Simulation summary

With r²SCAN+rVV10, we obtain for MgGeBr4 (space group P2/m) a magnetic moment of 0.00 μB/formula unit.
With r²SCAN+rVV10, we obtain for LiBaBi (space group Pnma) a magnetic moment per formula unit of 0.00 μB.